r²SCAN predicts that CaNi4AsP2 (P4/mmm, #123) has an E above hull of 73 meV atom⁻¹, an atomization energy per atom of 4.46 eV atom⁻¹, a DOS at E_F of 0.57 per eV per atom, a band value of the electronic specific heat coefficient of 10.80 mJ/(mol K²) and a density of 6.20 g/cm3.